{"compound": "monoclinic Na2In3Ge (sodium indium germanide)", "space_group": "Cm", "method": "r²SCAN", "small-sphere absorption in water over the 400–700 nm range [μm²/μm³]": 11, "small-sphere absorption in water over the 700–1350 nm range [μm²/μm³]": 5.1}